With r2SCAN+rVV10, we obtain for KRbPS₄ [P2₁/m] a unit cell volume of 426.9 Å³ and a number of formula units Z of 2. Calculations on BaRa₃As₂ [P3̄m1] with DFT-r2SCAN yield a cell volume V (12 atoms) of 691.8 Å³. With DFT-r2SCAN, we obtain for CdMg2S2Se [R3m] a cell volume (hexagonal axes, Z = 3) of 444.5 Å³. With DFT-r2SCAN, we obtain for Sn2PbSi5 [Cmm2] a unit-cell volume (16 atoms) of 409.9 Å³. With DFT-r2SCAN, we obtain for YbCu4In [F-43m] a volume of the unit cell (Z = 4) of 366.2 Å³. Calculations on ordered Cd₀.₂₅Hg₀.₇₅F₂ [Pm] with r2SCAN+SOC yield a conventional cell volume of 152.5 Å³ and a number of atoms in the cell of 12. Calculations on RbKC2 [Pnma] with DFT-HSE06 yield a volume of the unit cell (16 atoms) of 410.3 Å³ and a volume per atom of 25.65 Å³. With DFT-PBEsol, we obtain for LuGe2TaO8 [I-4] a unit cell volume of 248.2 Å³ and a number of atoms in the cell of 24. With DFT-PBEsol, we obtain for W₂TaN₃ [P6̄m2] a cell volume of 61.52 Å³ and a number of formula units Z of 1. With DFT-r2SCAN, we obtain for MgLu3Y2 [P4/mmm] a unit cell volume of 177.5 Å³, a number of formula units Z of 1 and a volume per atom of 29.58 Å³. With r2SCAN+rVV10, we obtain for BaPTe₃ [P2₁/c] a cell volume V (20 atoms) of 700.2 Å³. Calculations on NiFeB₂ [Pmn2₁] with DFT-PBE yield a unit cell volume of 63.33 Å³ and a number of formula units Z of 2. With DFT-HSE06, we obtain for SnZnMg₄ [P4/mmm] a volume of the conventional unit cell of 146.4 Å³ and a number of atoms in the cell of 6. Calculations on Lu2N [R-3m] with DFT-PBEsol yield a conventional cell volume (hexagonal axes, 9 atoms) of 162.4 Å³. Calculations on MgTi₂ [I4/mmm] with DFT-r2SCAN yield a unit cell volume (6 atoms) of 112.9 Å³. With r2SCAN+rVV10, we obtain for Tl₂Pm₃Ca₃ON [R3m] a cell volume V (hexagonal axes) of 705.6 Å³, a number of formula units Z of 3 and a volume per atom of 23.52 Å³. With r2SCANh, we obtain for PbCu16Cd7Si8Se24S8 [Cm] a volume of the unit cell of 2776 Å³ and a number of atoms in the cell of 128. With SCAN+rVV10, we obtain for ScNa₂Cl₅ [P4/mmm] a volume of the conventional unit cell of 227.0 Å³ and a number of formula units Z of 1. Calculations on ZnKSb [P6̄m2] with DFT-PBEsol yield a volume of the conventional unit cell (Z = 1) of 92.35 Å³ and a volume per atom of 30.78 Å³. Calculations on In₆P₂AsSb₃ [P3m1] with DFT-r2SCAN yield a conventional cell volume of 369.9 Å³ and a number of atoms in the cell of 12. Calculations on Nd2HPO2 [Cmcm] with r2SCAN+D4 yield a unit cell volume of 393.1 Å³, a number of formula units Z of 4 and a volume per atom of 16.38 Å³. With AM05, we obtain for SnIn [P6₃/mmc] a cell volume (Z = 2) of 114.8 Å³. With HSE03, we obtain for Ir2Ga5 [C2/c] a volume of the conventional unit cell (28 atoms) of 455.0 Å³. With DFT (LDA), we obtain for cubic LaAlO₃ [Pm3̄m] a conventional cell volume of 52.40 Å³ and a number of formula units Z of 1. With MACE-MPA-0 (machine-learned potential), we obtain for Cu₄Pt₂Co [P1] a conventional cell volume (7 atoms) of 91.37 Å³ and a volume per atom of 13.05 Å³. With DFT-r2SCAN, we obtain for Ga₅Ba₂KSi [P6̄m2] a cell volume V of 253.9 Å³ and a number of atoms in the cell of 9. Calculations on Bi₆GaTl₅ [I4/mmm] with DFT-PBEsol yield a unit cell volume (24 atoms) of 696.2 Å³. With DFT-r2SCAN, we obtain for AlBAs₂ [Cm] a volume of the unit cell of 287.9 Å³ and a number of formula units Z of 4. Calculations on ordered GaP₀.₇₅As₀.₂₅ [P3m1] with GFN1-xTB (tight binding) yield a cell volume V (8 atoms) of 182.9 Å³ and a volume per atom of 22.86 Å³. With DFT-r2SCAN, we obtain for CuCo₄Hf₅ [P4/mmm] a cell volume V of 160.9 Å³ and a number of atoms in the cell of 10. Calculations on ZrCu [Pm3̄m] with MEAM (force field) yield a unit cell volume of 34.60 Å³ and a number of formula units Z of 1. With DFT-PBEsol, we obtain for AgScS₂ [P3m1] a unit cell volume of 80.21 Å³ and a number of formula units Z of 1.